CoNi$_{3}$ [Cmmm, #65] by r²SCAN -> total magnetic moment 4.06 μB per formula unit
TmMn$_{6}$Al$_{6}$ [Imm2, #44] by r²SCAN (remark: 4f moments left out) -> total magnetic moment per formula unit 0.00 μB
NaAs$_{4}$O$_{6}$Br [P6/mmm, #191] by r2SCAN+rVV10 -> total spin moment 0.00 μB per formula unit
La$_{3}$Co$_{13}$B$_{2}$ [P6/mmm, #191] by GGA-PBE -> net moment per formula unit 13.03 μB
Rb$_{3}$Y$_{6}$Ni$_{4}$Bi$_{5}$Se$_{2}$ [R3m, #160] by r²SCAN -> net moment 0.00 μB/formula unit
Nd$_{4}$O$_{5}$(O$_{2}$)$_{2}$ [C2/m, #12] by r2SCAN+rVV10 (remark: 4f moments left out) -> net magnetic moment per formula unit 0.00 μB
Eu2AgAuAs2 [P-6m2] by GGA-PBEsol (remark: another spin order may be lower) -> net magnetic moment 13.98 μB/formula unit
NiFeScO4 [Imma] by GGA-PBE -> total spin moment per formula unit 3.00 μB
Li$_{2}$BaCaN$_{2}$ [Pmn2$_{1}$, #31] by r²SCAN -> magnetic moment per formula unit 0.00 μB
stillwellite-type BaBPO$_{5}$ by r²SCAN -> net magnetic moment 0.00 μB per formula unit
TiFe [Pm$\bar{3}$m, #221] by DFT-LDA -> magnetic moment 0.00 μB per formula unit
Sn2VO6 [P42/mnm] by r2SCAN+U+rVV10 -> net magnetic moment per formula unit 0.00 μB
Fe$_{7}$Co$_{2}$ [P$\bar{3}$m1, #164] by r²SCAN -> magnetic moment 22.07 μB per formula unit
Li$_{4}$SrP$_{2}$ [R$\bar{3}$m, #166] by r2SCAN+rVV10 -> total spin moment 0.00 μB/formula unit
LaYNi$_{10}$ [Pmmm, #47] by GGA-PBE -> net magnetic moment 3.02 μB/formula unit
CrMoN$_{4}$ [Pmmn, #59] by r²SCAN -> net moment per formula unit 0.00 μB
Mn3(PO4)2 [P21/c] by r2SCAN+U -> magnetic moment per formula unit 0.00 μB
PtNiF$_{2}$ [R$\bar{3}$m, #166] by r2SCAN+rVV10 -> net moment 1.98 μB per formula unit
rhombohedral YOCl by HSEsol -> net magnetic moment per formula unit 0.00 μB
BaSr$_{4}$Ti$_{8}$Sn$_{3}$O$_{24}$ [Pmm2, #25] by SCAN -> net magnetic moment per formula unit 0.00 μB
CrNbVN3 [P-62m] by LAK (remark: another spin order may be lower) -> total spin moment 1.16 μB per formula unit
LiEuCl3 [Cmcm] by r²SCAN (remark: the magnetic order is undecided) -> total magnetic moment 7.0 μB/formula unit
AgF2 [Pbcn] by r2SCAN+rVV10 -> total magnetic moment 0.00 μB/formula unit
Sr$_{2}$TeI$_{2}$ [R$\bar{3}$m, #166] by HSE06+D3 -> net magnetic moment 0.00 μB per formula unit
K$_{4}$Se$_{3}$ [R$\bar{3}$m, #166] by r2SCAN+rVV10 -> magnetic moment 0.00 μB per formula unit
PmPt6Bi [Fm-3m] by r²SCAN (remark: 4f moments left out) -> total spin moment 0.00 μB per formula unit
Cs$_{4}$MnS$_{4}$ [P4$_{2}$/nmc, #137] by r2SCAN+rVV10 -> magnetic moment 3.00 μB per formula unit
NaSrCaSiO4F [P21/c] by r²SCAN -> net moment 0.00 μB/formula unit
TlBi$_{2}$O$_{2}$Cl$_{5}$ [C222$_{1}$, #20] by HSE06+D3 -> net moment per formula unit 0.00 μB
CaRh$_{2}$Si [Pnma, #62] by r²SCAN -> total spin moment 0.00 μB per formula unit
TiCoBe3 [P4/mmm] by r²SCAN -> magnetic moment 0.00 μB/formula unit
SrAu2O4 [I41/a] by r²SCAN -> net moment per formula unit 0.00 μB